Calculated properties

compound & space group & case & functional & Sommerfeld parameter γ [mJ/(mol K²)] \\
\hline
InNiSn & No. 74 & - & PBEsol+DMFT & 3.720 \\
CoSSb & No. 31 & on the lattice of CoAsS & PBEsol+DMFT & 0.291 \\
HfNi2Si2 & I4/mmm & at 5 GPa & PBEsol+DMFT & 5.660 \\
BaRhRuSn2 & No. 129 & - & PBEsol+DMFT & 8.225 \\
FeNb2 & No. 139 & - & PBEsol+DMFT & 13.143 \\
AuCu4Rh & No. 47 & - & PBEsol+DMFT & 13.590 \\
Heusler AlCo2Ti & No. 225 & - & PBEsol+DMFT & 18.628 \\
BCNbZr & No. 123 & - & PBEsol+DMFT & 2.268 \\